r2SCAN+rVV10 run on a-Al2O3-SrO-HfO2 (molar ratio 29:42.6:28.4) (remark: a learned potential made the glass; this method failed its lab check; its conductivities tend to be low) finished: κAF at room temperature = 0.704 W m⁻¹ K⁻¹, α(300 K) = 0.326 mm²/s